Calculated properties

Q: What does DFT-PBE give for Lu3O4Br [No. 63]?
A: The unit cell volume (Z = 4) is 531.8 Å³.

Task: estimate the DFT-PBEsol result for B2NAs [No. 115].
Answer: cell volume V (Z = 1) 37.82 Å³

Task: estimate the SevenNet-0 (machine-learned potential) result for NiAs-type titanium monotelluride.
Answer: unit cell volume (4 atoms) 86.13 Å³

Task: estimate the hybrid DFT (HSE06) result for Y2NiSi [No. 38].
Answer: unit cell volume 171.0 Å³ and number of atoms in the cell 8

Task: estimate the DFT (r2SCAN) result for Mg2HgSn [No. 225].
Answer: conventional cell volume (Z = 4) 356.4 Å³

Q: What does MS-B86bl give for CsRbC2O2 [Cmcm]?
A: The unit cell volume is 529.1 Å³ and the number of formula units Z is 4.

Q: What does DFT-PBEsol give for In6PSb3As2 [No. 5]?
A: The unit cell volume is 737.1 Å³, the number of atoms in the cell is 24 and the volume per atom is 30.71 Å³.

Task: estimate the r2SCAN+rVV10 result for NaHgI [No. 63].
Answer: conventional cell volume 737.3 Å³ and number of atoms in the cell 24

Q: What does DFT (r2SCAN) give for Tl(PF6)Kr2 [No. 225]?
A: The cell volume is 786.8 Å³ and the number of formula units Z is 4.

Q: What does DFT (r2SCAN) give for U3Co2Ga3 [No. 63]?
A: The volume of the conventional unit cell (Z = 4) is 609.6 Å³.

Task: estimate the MACE-MPA-0 (machine-learned potential) result for Ba3FeSn2O9 [No. 164].
Answer: volume of the unit cell (Z = 1) 214.1 Å³ and volume per atom 14.27 Å³

Task: estimate the DFT (r2SCAN) result for Ra2BaI3F3 [No. 67].
Answer: unit cell volume 1106 Å³ and number of atoms in the cell 36